Within TASK, NbS2F2 in P-1 (remark: doubtful) is found to have a hole effective mass m$_h$* harmonically averaged over directions of 4.231 m0. Within r2SCAN+rVV10, Ba$_2$LaTe$_3$ in P$\bar{3}$m1 is found to have a DOS at the Fermi level of 0.35 per eV per atom. Sr$_2$Au$_3$Zn in Fmmm was studied in r²SCAN, where its maximum ρλ over the transport axes equals 21.3 ×10⁻¹⁶ Ω m². SiTeS in Ima2 was studied in rVV10, where its hole effective mass m$_h$* harmonically averaged over directions equals 0.864 m0 and its maximum zone-centre phonon frequency ω$_{max}$ of the modelled cell equals 520.2 cm^-1. Within Boltzmann equation in r2SCAN+U, Ba$_2$Cu$_2$O$_5$ in Pna2$_1$ is found to have a proportion of κ$_{lat}$ due to intermode phonon tunnelling at room temperature (Boltzmann transport, r²SCAN+U) of 12.72 %, a κ$_{lat}$ anisotropy (most conductive over least conductive direction) at room temperature calculated with r2SCAN+U of 1.2, a smallest eigenvalue of the κ$_{lat}$ tensor (r2SCAN+U, T = 300 K) of 2.10 W/(m K), an average frequency-normalised phonon broadening at room temperature at the r2SCAN+U level of 2.2 % and an orientation-averaged phonon thermal conductivity at room temperature from r²SCAN+U Boltzmann transport calculations of 2.32 W/(m K). Within r²SCAN, CaEu(CN$_2$)Br$_2$ in Cm is found to have a modulus of the europium nuclear quadrupole coupling e²Qq/h of 76.6 MHz, a highest-frequency Eu NQR line of 20.4 MHz, a main component V$_{zz}$ of the EFG tensor at C of -4.21 ×10²¹ V/m² and a quadrupole asymmetry parameter for carbon of 0.05. CdZn$_4$O$_5$ in I$\bar{4}$m2 was studied in GGA-PBEsol (remark: without LO-TO splitting), where its ω$_{max}$(Γ) equals 525 cm^-1. Within r²SCAN, HfTiIn$_2$ in P4/mmm is found to have a N(E$_F$) with SOC of 0.61 per eV per atom. FePd$_2$Se$_2$ in Ibam was studied in r²SCAN, where its net spin moment equals 0.0 μB per atom. Cd$_4$HgS$_3$Te$_2$ in R3m (+2.25% shear, axes [11$\bar{2}$0] and [1$\bar{1}$00]) was studied in r²SCAN, where its mean nearest-neighbour distance equals 2.625 Å, its shortest center-to-vertex distance in the S coordination polyhedron equals 2.533 Å and its first-shell S bond distance (max.) equals 2.620 Å. Within r2SCAN+U, MgFe$_3$Cr$_8$O$_{16}$ in P$\bar{4}$m2 (600 K) is found to have a κ$_L$ along a in a single 100 nm grain of 5.0 W/(m K), a phonon thermal conductivity in the b direction inside one 100 nm grain of 5.0 W/(m K) and a lattice thermal conductivity κ$_L$ of an individual 100 nm crystallite along the c axis of 4.9 W/(m K). Within HSE12, Cu$_2$InAlTe$_4$ in I$\bar{4}$ is found to have an elastic stiffness coefficient c$_{33}$ of 70.21 GPa, an elastic stiffness coefficient c$_{44}$ of 32.09 GPa, a VRH Poisson's ratio of 0.294, a speed of sound (longitudinal, polycrystalline) of 3.820 km/s, a v$_t$ (polycrystal) of 2.063 km/s and a Debye temperature from elastic constants of 223.1 K. Within r2SCAN+rVV10, BaCaS2 in P63/mmc is found to have a B$_0$ of 53 GPa. Na2Si3O7·H2O in P21/c was studied in r²SCAN, where its m$_e$* (18° from c*) equals 0.53 m0 and its m$_e$* perpendicular to that axis equals 0.52 m0. Within r2SCAN+rVV10, PtP2S6 in R3 (at 300 K) is found to have a median mean free path of heat carriers of 130 nm, a median heat-carrier speed of 3.1 km/s and a median phonon scattering time for heat-carrying modes of 35 ps. Within HSE, C$_{16}$H$_{22}$N$_8$NiO$_{10}$ in P$\bar{1}$ is found to have a theoretical lowest direct bandgap of 4.13 eV. MgPt4In3 in I4/mmm was studied in r²SCAN, where its free-carrier plasma energy without interband screening equals 7.43 eV, its minimum unscreened plasma energy over polarizations equals 5.44 eV, its lowest plasmon energy equals 14.72 eV, its localised surface plasmon Q factor (−ε$_1$/ε$_2$) for 633 nm light equals 0.93 and its solar-weighted absorptance of an optically thick sample equals 31 %. tetraberyllium boride in P4/nmm was studied in r²SCAN, where its CIE L* equals 69, its CIELAB a* (+ red, − green) equals 11, its CIELAB yellow-blue coordinate b* equals 5 and its C* value in CIELAB color space equals 12. Within r²SCAN, La2PtZn in P21/m is found to have a maximum ρλ over the transport axes of 20.6 ×10⁻¹⁶ Ω m². Within r2SCAN+U, NaMn$_2$Mo$_2$O$_{10}$H$_3$ in C2/m is found to have a largest atom-resolved magnetic moment of 4.23 μB, a μ_0M_s of 0.00 T and an E(lowest non-FM order) − E(FM) of -6 meV per magnetic atom. Fe$_6$SiGe$_2$ in P$\bar{6}$2m was studied in GGA-PBEsol (remark: without LO-TO splitting), where its ω$_{max}$(Γ) equals 424 cm^-1. Within r2SCAN+rVV10 shifted to the HSE06 gap, Ba$_5$BiSbO$_2$ in P4/mmm is found to have an ordinary index n$_o$ at 589 nm (E ⊥ c) of 2.97 and a refractive index along the c axis at 589 nm of 3.06. Within r2SCAN+rVV10, Cs$_3$PmTm$_2$S$_6$ in C2/m is found to have an average Bader charge of Cs of 0.78 e, an average Bader charge of Pm of 1.96 e, an average Bader charge of Tm of 1.99 e and an average Bader charge of S of -1.38 e. Within r²SCAN, YAlTiO$_5$ in Pbam is found to have an Y rms displacement from equilibrium along a, ⟨u_a²⟩^(1/2), at 298 K of 0.066 Å, an RMS atomic displacement (Y, b axis, 298 K) of 0.058 Å, an rms displacement of Y along c at 298 K of 0.062 Å, an Al rms displacement from equilibrium along a, ⟨u_a²⟩^(1/2), at 298 K of 0.065 Å, an RMS atomic displacement (Al, b axis, 298 K) of 0.059 Å and an rms displacement of Al along c at 298 K of 0.056 Å.